{"compound": "Sr2CoRhO6", "space_group": "C2/m, #12", "system": "300 K", "method": "r²SCAN+U", "ω at 50% κph accumulation [1/cm]": 88, "ω at 90% κph accumulation [1/cm]": 319}
{"compound": "Sr2NbWN5", "space_group": "Cmc21, #36", "system": "600 K", "method": "DFT (r2SCAN)", "ω at 50% κph accumulation [1/cm]": 65, "ω at 90% κph accumulation [1/cm]": 202}
{"compound": "Li2EuGeS4", "space_group": "I-42m, #121", "system": "600 K", "method": "DFT (r2SCAN)", "ω at 50% κph accumulation [1/cm]": 51, "ω at 90% κph accumulation [1/cm]": 192}
{"compound": "YP5O14", "space_group": "C2/c", "system": "at 300 K", "method": "DFT (r2SCAN)", "ω at 50% κph accumulation [1/cm]": 39, "ω at 90% κph accumulation [1/cm]": 205}